Calculated properties

Q: What does r2SCAN give for TaPt6Ga intermetallic (P4/mmm, #123)?
A: The energy above the convex hull is 0.0 meV atom⁻¹, the atomisation energy per atom is 6.25 eV atom⁻¹, the DOS at the Fermi level is 0.18 per eV per atom, the unenhanced Sommerfeld coefficient γ is 3.36 mJ/(mol K²), the ρ_calc is 19.25 g/cc and the formation energy with SOC is -0.618 eV atom⁻¹.

Task: estimate the r2SCAN result for Ru3Ga2Ge (Cmmm).
Answer: energy above the convex hull 0.0 meV atom⁻¹, atomisation energy per atom 5.06 eV atom⁻¹, DOS at the Fermi level 0.68 per eV per atom, unenhanced Sommerfeld coefficient γ 9.66 mJ/(mol K²) and ρ_calc 10.57 g/cc

Q: What does r2SCAN give for Ga5Sn (Cmmm)?
A: The energy above the convex hull is 171 meV atom⁻¹, the atomisation energy per atom is 2.74 eV atom⁻¹, the DOS at the Fermi level is 0.35 per eV per atom, the unenhanced Sommerfeld coefficient γ is 4.98 mJ/(mol K²), the ρ_calc is 6.56 g/cc and the formation energy with SOC is 0.172 eV atom⁻¹.

Task: estimate the r2SCAN result for niobium dioxide (NbO2) (I41/a, #88).
Answer: C_v(50 K) 5.7 J/(mol K), C_v(100 K) 20.7 J/(mol K), C_v(200 K) 44.7 J/(mol K), C_v(298 K) 57.0 J/(mol K), C_v(600 K) 69.3 J/(mol K) and C_v(1000 K) 72.6 J/(mol K)
Experiment gives NbO2 (α, I41/a) a heat capacity of 57.48 J/(mol K) (298.15 K).

Q: What does PBEsol+DMFT give for Zr2VCN2 (Cm, #8)?
A: The linear specific heat coefficient γ is 14.226 mJ/(mol K²).

Q: What does r2SCAN give for LaScSi (P4/nmm)?
A: The energy above the convex hull is 0.0 meV atom⁻¹, the atomisation energy per atom is 4.91 eV atom⁻¹, the DOS at the Fermi level is 0.60 per eV per atom, the unenhanced Sommerfeld coefficient γ is 4.20 mJ/(mol K²) and the ρ_calc is 4.59 g/cc.

Q: What does r2SCAN give for V2Co2GaSb (vanadium cobalt gallium antimonide) (I-42d, #122)?
A: The entropy of lattice vibrations at 50 K is 8.4 J/(mol K), the entropy of lattice vibrations at 100 K is 39.0 J/(mol K), the entropy of lattice vibrations at 200 K is 107.4 J/(mol K), the entropy of lattice vibrations at 298 K is 158.4 J/(mol K), the entropy of lattice vibrations at 600 K is 257.4 J/(mol K) and the entropy of lattice vibrations at 1000 K is 333.0 J/(mol K).

Q: What does PBEsol+DMFT give for Ni2RhAl4 intermetallic (I4/mmm, #139)?
A: The linear specific heat coefficient γ is 17.297 mJ/(mol K²).

Task: estimate the PBEsol+DMFT result for cobalt mononitride (CoN) (P-6m2, #187).
Answer: linear specific heat coefficient γ 7.962 mJ/(mol K²)

Q: What does a learned potential, harmonic, at constant volume, without any electrons' part, on a structure that the potential relaxed and DFT didn't give for Ni3GaP3 (nickel gallium phosphide) (Imm2, #44)?
A: The MLIP harmonic C_V(298 K) is 152.6 J/(mol K).

Task: estimate the r2SCAN+U result for orthorhombic YMO (YMnO3).
Answer: entropy of lattice vibrations at 50 K 4.0 J/(mol K), entropy of lattice vibrations at 100 K 19.5 J/(mol K), entropy of lattice vibrations at 200 K 58.5 J/(mol K), entropy of lattice vibrations at 298 K 93.5 J/(mol K), entropy of lattice vibrations at 600 K 170.0 J/(mol K) and entropy of lattice vibrations at 1000 K 231.0 J/(mol K)

Task: estimate the PBEsol+DMFT result for TaVN (tantalum vanadium nitride) (P-3m1, #164).
Answer: linear specific heat coefficient γ 4.080 mJ/(mol K²)